First-principles data

| compound | symmetry | system | theory | result |
|---|---|---|---|---|
| RhNi$_3$Sc$_4$ | Pmmm | - | DFT (r2SCAN) | ε$_1$ at 633 nm -2.3; imaginary part of the relative permittivity at 633 nm 7.4 |
| Pb3SnSe2Te2 | P1 | Bi substituting for Te (next to 4 Pb and 2 Sn), 1 in 8 | DFT (r2SCAN) | theoretical max. energy gap near E$_F$ 0.321 eV; theoretical gap between the highest occupied and lowest unoccupied levels 0.000 eV |